Within DFT-LDA, cubic aluminum antimonide is found to have a unit cell volume (Z = 4) of 227.7 Å³. Within DFT-LDA, anatase-type stannic oxide is found to have a volume of the conventional unit cell of 162.4 Å³ and a number of formula units Z of 4. Within r²SCAN, Al3PtCo3Fe (R-3m) is found to have a volume of the unit cell (hexagonal axes, 24 atoms) of 295.0 Å³ and a volume per atom of 12.29 Å³. LaPtGe2Sn (I4mm) was studied in r2SCAN+rVV10, where its volume of the conventional unit cell equals 218.9 Å³ and its number of formula units Z equals 2. W2Si3O12 (R-3c) was studied in r2SCAN0, where its conventional cell volume (hexagonal axes, Z = 6) equals 1437 Å³ and its volume per atom equals 14.09 Å³. Within r2SCAN+rVV10, BaCa3S4 (P4/mmm) is found to have a volume of the unit cell of 205.6 Å³ and a number of formula units Z of 1. Ir5Y6 (I4/mmm) was studied in r²SCAN, where its unit cell volume (22 atoms) equals 475.0 Å³. Nb2MnAl5 (P4/nmm) was studied in r²SCAN, where its cell volume V (Z = 2) equals 252.8 Å³. Within MACE-MPA-0 (machine-learned potential), AlScGaInO6 (Cm) is found to have a unit cell volume of 243.4 Å³ and a number of formula units Z of 2. FrLiCuPo2 (I-4m2) was studied in r²SCAN, where its volume of the conventional unit cell (Z = 2) equals 329.5 Å³. Within GGA-PBEsol, Ba3SiS4O (R3m) is found to have a cell volume (hexagonal axes) of 738.4 Å³ and a number of atoms in the cell of 27. Within GGA-PBEsol, potassium trifluorostannate(II) (KSnF3) (R-3) is found to have a cell volume (hexagonal axes) of 572.4 Å³, a number of atoms in the cell of 30 and a volume per atom of 19.08 Å³.